With r²SCAN, for the best-conducting or the mean polarisation, we obtain for orthorhombic ThNi2P2 in Pnma, #62 (remark: above a zero of ε1 at 0.78 eV that is too damped to count) a first plasmon energy Ep (best-conducting or mean polarisation) of 17.45 eV. Calculations on cubic Y4BiTe3 in Pm-3m, #221 with r²SCAN, for the best-conducting or the mean polarisation (remark: above a zero of ε1 at 1.68 eV that is too damped to count) yield a first plasmon energy Ep (best-conducting or mean polarisation) of 15.61 eV. Calculations on monoclinic Hf2NiGe in P21/m, #11 with r²SCAN, for the best-conducting or the mean polarisation (remark: above a zero of ε1 at 2.08 eV that is too damped to count) yield a first plasmon energy Ep (best-conducting or mean polarisation) of 17.70 eV. Calculations on Sc3Pt4In in Pmma with r²SCAN, for the best-conducting or the mean polarisation (remark: above a zero of ε1 at 2.47 eV that is too damped to count) yield a first plasmon energy Ep (best-conducting or mean polarisation) of 11.98 eV. Calculations on monoclinic Y2HfN3 in C2/m, #12 with r²SCAN, for the best-conducting or the mean polarisation yield a first plasmon energy Ep (best-conducting or mean polarisation) of 2.10 eV. Calculations on TaMo2 in I4/mmm with r²SCAN, for the best-conducting or the mean polarisation (remark: above a zero of ε1 at 1.97 eV that is too damped to count) yield a first plasmon energy Ep (best-conducting or mean polarisation) of 10.89 eV. With r²SCAN, for the best-conducting or the mean polarisation, we obtain for tetragonal SmZrSn in I4/mmm, #139 (remark: above a zero of ε1 at 0.92 eV that is too damped to count) a first plasmon energy Ep (best-conducting or mean polarisation) of 14.12 eV. With PBEsol, for the best-conducting or the mean polarisation, we obtain for trigonal ScSiS in P3m1, #156 (wavelength: 633, thickness: 10) (remark: above a zero of ε1 at 1.69 eV that is too damped to count) a first plasmon energy Ep (best-conducting or mean polarisation) of 18.33 eV. With PBEsol, for the best-conducting or the mean polarisation, we obtain for La2YIr in Pnma (wavelength: 633, thickness: 10) a first plasmon energy Ep (best-conducting or mean polarisation) of 11.10 eV. Calculations on hexagonal YSc6Se8 in P63mc, #186 with r²SCAN, for the best-conducting or the mean polarisation (remark: above a zero of ε1 at 1.93 eV that is too damped to count) yield a first plasmon energy Ep (best-conducting or mean polarisation) of 18.04 eV.